rhombohedral Al2InScO6 in R3, W incorporated on the Sc sublattice (WSc), 1-in-4 replacement
functional: GGA-PBE
ΔE_sub: 7.14 eV

tetragonal AlGaIn2As4 in P-42m
functional: r2SCAN+rVV10
heat of formation: -0.42 eV/atom

Nb2O5 in Pmmn, (010) surface, 13.0 Å film
functional: r²SCAN
average nearest-neighbor distance: 1.860 Å
height difference between the highest and lowest nuclei in the film: 11.02 Å
shortest interatomic distance d_min: 1.780 Å

orthorhombic PbI2 in Pmmn
functional: HSE
theoretical band gap: 2.59 eV
expt.: PbI2 (P-3m1): band gap 2.55 eV

monoclinic Hg3Cd2ZnS3Te3(010) surface in Cm, film 6.5 angstroms in thickness
functional: HSE
conduction band minimum below the vacuum level: 4.07 eV

tetragonal TaW7 in P-4m2
functional: GGA-PBE
atomic volume: 16.6 A^3/atom

cubic Ti2WTa in F-43m, using the TaWMo2 cell parameters
functional: PW91
magnetic moment: 0.28 μ_B/atom

orthorhombic Al3P2As in Pmm2, +1.2% shear, axes [001] and [100]
functional: GGA-PBE
lowest zone-centre optic mode frequency (negative when imaginary): 75.94 cm⁻¹

Li2ZnAl in F-43m
functional: r2SCAN+rVV10
width of the transparency window above the lowest plasmon: 0.20 eV
width of the hyperbolic energy window: 0.00 eV
C* value in CIELAB colour space: 46
L*: 57
redness (a*): 35
b* value: -29

tetragonal AlGaN2 in P4/mmm
functional: GGA-PBEsol
Hill shear modulus: 182.7 GPa
modulus of elasticity (Hill average): 440.1 GPa
elastic stiffness c11: 543.7 GPa
elastic stiffness c12: 27.20 GPa
elastic stiffness c13: 174.2 GPa

monoclinic Mg(OH)2·H2O in C2
functional: r2SCAN+rVV10
theoretical smallest direct band-gap energy E_g,dir: 4.27 eV

cubic Li2NaSb in Fm-3m
functional: PET-OMat-S (machine-learned potential)
heat of formation: -0.58 eV/atom